First-principles data

Crystal, Space group, Theory, Result
ordered TiIrGa0.5Al0.5, P-6m2, r²SCAN, "sizes of spin moments (with spin-orbit coupling, Ti) 0.34 μB"
trigonal La2O3 (0001) deposited on CaFe2O4-type SrIn2O4 (001), -, r2SCAN+rVV10 with HSE06 band edges, valence offset (film less substrate) 0.85 eV; conduction offset (film less substrate) 2.64 eV